First-principles data

Formula & Symmetry & experiment & Theory & Result \\
\hline
Na2V(SO4)F3 & P-1 & - & r2SCAN+U shifted to the HSE06 gap & long-wavelength limit of the optical refractive index n_∞ 1.54; optical permittivity ε_opt 2.36; n at 589 nm 1.55; double refraction at long wavelengths 0.039; 589 nm birefringence 0.043; reciprocal dispersive power 61 \\
rhombohedral Cs₂F₁₂Rh₃Tl & R3̄m & - & r2SCAN shifted to the HSE06 gap & long-wavelength limit of the optical refractive index n_∞ 1.75; optical permittivity ε_opt 3.08; n at 589 nm 1.81; double refraction at long wavelengths 0.051; 589 nm birefringence 0.094; reciprocal dispersive power 15 \\
fibrous red phosphorus (P) & - & P (black phosphorus, Cmce): size of the birefringence 0.245 (at 520 nm); P (yellow, I-43m): refractive index 2.1168 & r2SCAN+rVV10 shifted to the HSE06 gap & long-wavelength limit of the optical refractive index n_∞ 2.93; optical permittivity ε_opt 8.61; n at 589 nm 3.25; double refraction at long wavelengths 0.366; 589 nm birefringence 0.494; E_onset (direct absorption, α = 1/μm) 2.51 eV \\
K2PbZrS4 & P2/m & - & r2SCAN+rVV10 shifted to the HSE06 gap & long-wavelength limit of the optical refractive index n_∞ 2.58; optical permittivity ε_opt 6.67; n at 589 nm 3.02; double refraction at long wavelengths 0.486; 589 nm birefringence 0.918; E_onset (direct absorption, α = 1/μm) 2.11 eV \\